Calculated properties

Task: estimate the vdW-DF3-opt1 result for LiZnGe (space group F$\bar{4}$3m, #216).
Answer: unit cell volume (12 atoms) 191.8 Å³

Task: estimate the PET-OMat-S+D3(BJ) (machine-learned potential) result for zinc-blende CdTe (space group F-43m).
Answer: unit cell volume (8 atoms) 277.9 Å³ and volume per atom 34.73 Å³

Task: estimate the r2SCAN+rVV10 result for C$_{5}$H$_{5}$CuN$_{6}$O (space group P2$_{1}$/c, #14).
Answer: unit cell volume 718.6 Å³, number of formula units Z 4 and volume per atom 9.980 Å³

Q: What does vdW-DF3-opt2 give for Nb$_{2}$CrAg (space group P4/mmm, #123)?
A: The unit cell volume is 65.23 Å³ and the number of atoms in the cell is 4.

Task: estimate the DFT (r2SCAN) result for Mn$_{2}$FeNi$_{9}$ (space group P$\bar{3}$m1, #164).
Answer: unit cell volume (Z = 1) 132.7 Å³

Task: estimate the EAM (force field) result for ω-niobium.
Answer: unit cell volume 55.62 Å³ and number of atoms in the cell 3

Task: estimate the PET-OMat-S+D3(BJ) (machine-learned potential) result for W4Se7Te (space group Pm).
Answer: unit cell volume (12 atoms) 247.4 Å³ and volume per atom 20.62 Å³

Task: estimate the DFT (r2SCAN) result for wurtzite-derived manganese germanium nitride.
Answer: unit cell volume (Z = 4) 189.4 Å³